[r2SCAN with HSE06 band edges] MgZnO2 in R-3m, N on O's site: emission linewidth at 300 K for electron capture by the 0 charge state = 0.65 eV
[DD-RSH-CAM] cubic diamond (carbon), substitutional Ce impurity: emission linewidth at 300 K for electron capture by the +1 charge state = 0.45 eV
[r2SCAN with HSE06 band edges] B2 Ba2 Mg1 O6 in R-3m, #166, Si incorporated on the B sublattice: PL band width W(300 K) for hole capture by the 0 state = 0.91 eV
[r2SCAN+rVV10 with HSE06 band edges] As1 Ca3 Cl3 in Pm-3m, #221, Cl vacancy: PL band width W(300 K) for hole capture by the 0 state = 0.46 eV
[r2SCAN with HSE06 band edges] β-tellurium trioxide, interstitial Cu atom (remark: further charges may be stable): emission linewidth at 300 K for electron capture by the +3 charge state = 0.56 eV
[r2SCAN with HSE06 band edges] Mo1 O12 Y6 in R-3, #148, interstitial H atom (remark: further charges may be stable): PL band width W(300 K) for hole capture by the 0 state = 0.63 eV
[r2SCAN with HSE06 band edges] Sr2ZrO4 in Pbam, Tb on Sr's site (remark: further charges may be stable): PL band width W(300 K) for hole capture by the 0 state = 0.65 eV
[HSE06] molybdenite (molybdenum disulfide) in P6_3/mmc, #194, Pd incorporated on the Mo sublattice: emission linewidth at 300 K for electron capture by the 0 charge state = 0.20 eV
[r2SCAN+rVV10 with HSE06 band edges] Ag1 Ba1 F1 Te1 in P4/nmm, #129, vanadium incorporated on the Ag sublattice: PL band width W(300 K) for hole capture by the 0 state = 0.30 eV
[r2SCAN with HSE06 band edges] tin(II) oxide carbodiimide in Pccn, #56, interstitial H atom: emission linewidth at 300 K for electron capture by the 0 charge state = 0.54 eV
[r2SCAN with HSE06 band edges] LaSb3O9 in Cmcm, La on Sb's site, site 4a at 0 0 0 (remark: further charges may be stable): emission linewidth at 300 K for electron capture by the -1 charge state = 0.67 eV
[r2SCAN with HSE06 band edges] As1 Ru1 Ta1 in F-43m, #216, Ta vacancy: PL band width W(300 K) for hole capture by the 0 state = 0.23 eV
[HSE06] ferroelectric LiNbO3 in R3c, Cl on O's site (remark: further charges may be stable): PL band width W(300 K) for hole capture by the 0 state = 0.66 eV
[r2SCAN with HSE06 band edges] Cd1 Mg5 O6 in C2/m, #12, Mg vacancy, site multiplicity 4, Wyckoff letter h, frac. coords 0 0.17 0.5 (remark: further charges may be stable): emission linewidth at 300 K for electron capture by the -1 charge state = 0.65 eV